Calculated properties

crystal; symmetry; method; remark; result
NaBaYB₂O₆; R3̄; r2SCAN; -; "distance to the convex hull 12 meV/atom; crystal binding energy relative to isolated atoms 6.35 eV atom⁻¹; D_calc 4.11 g/cm^3"
CdSr₄Si₇; C2; r2SCAN; -; "modulus of rigidity (G) 38 GPa; Young's modulus (Y) 92 GPa"
MgAuF4; P21/c; SevenNet-l3i5 (machine-learned potential); without LO-TO splitting; maximum zone-center phonon frequency (no LO-TO splitting) 507 cm-1
As₈Se₉; R3̄m; r2SCAN+rVV10; -; DOS at E_F 0.009 per eV per atom